First-principles data

NbRu₂Pt (P4/mmm) by DFT (r2SCAN) -> E_hull 0.0 meV per atom, cohesive energy 6.62 eV atom⁻¹, D(EF) 0.69 per eV per atom, γ_bare 6.56 mJ/(mol K²), crystal density 13.78 g/cc, heat of formation with spin-orbit effects included -0.442 eV atom⁻¹
Zr2Ni6Zn (C2/m) by DFT (r2SCAN) -> E_hull 30 meV per atom, cohesive energy 4.93 eV atom⁻¹, D(EF) 0.61 per eV per atom, γ_bare 12.96 mJ/(mol K²), crystal density 8.53 g/cc